Simulation summary

r2SCAN meta-GGA predicts that Al2FeSe3S in No. 1 has a mean Fe spin moment together with the spin it induces in its surroundings of 4 μB. r2SCAN+U gives CoNa2Si4O10 in No. 2 a mean Co spin moment together with the spin it induces in its surroundings of 3 μB. r2SCAN+rVV10 predicts that C14H10CoN8O2 in No. 12 has a mean Co spin moment together with the spin it induces in its surroundings of 3 μB. r2SCAN+U gives CoLa2F8 in No. 12 a mean Co spin moment together with the spin it induces in its surroundings of 3 μB. r2SCAN+U gives NiMg2SrF8 in No. 65 a mean Ni spin moment together with the spin it induces in its surroundings of 2 μB. r2SCAN meta-GGA predicts that MnSbS2Cl in No. 62 has a mean Mn spin moment together with the spin it induces in its surroundings of 4.94 μB.